Task: estimate the DFT (r2SCAN) result for FeNiAu in Imm2.
Answer: real part of the dielectric function at 633 nm -9.8 and ε″(633 nm) 26

Task: estimate the DFT (r2SCAN) result for ZrIrZn2 in Pmmn.
Answer: real part of the dielectric function at 633 nm 11 and ε″(633 nm) 24